Simulation summary

crystal	space group	functional	result
TiAgAl2	I-4m2	MACE-MPA-0 (machine-learned potential)	cell volume V (8 atoms) 129.8 Å³
TiCoAg	I4mm	r²SCAN	cell volume V (6 atoms) 86.45 Å³; volume per atom 14.41 Å³
PdIrSi	P-62m	PET-OMat-S (machine-learned potential)	cell volume V (Z = 3) 130.1 Å³
MgRhAl₁₁	C2/m	r²SCAN	cell volume V 429.0 Å³; number of atoms in the cell 26; volume per atom 16.50 Å³
BaPtSn	P213	r²SCAN	cell volume V (12 atoms) 365.5 Å³
CaZn₂Sb₂	P3̄m1	CHGNet 0.3.0 (machine-learned potential)	cell volume V (5 atoms) 131.0 Å³
Cu₇Se₂S₂	Cmmm	r²SCAN	cell volume V (22 atoms) 350.0 Å³
Zr4Al3C6	P63/mmc	PBEsol	cell volume V 315.7 Å³; number of formula units Z 2
CoGeTe	P21/c	r2SCAN+rVV10	cell volume V (Z = 4) 212.8 Å³
lithium superoxide (LiO₂)	Cccm	r²SCAN	cell volume V (Z = 4) 139.2 Å³
MgPt₅P	P4/mmm	r²SCAN	cell volume V 106.3 Å³; number of atoms in the cell 7
LaMg₆Al₂	P4/mmm	r²SCAN	cell volume V 211.0 Å³; number of formula units Z 1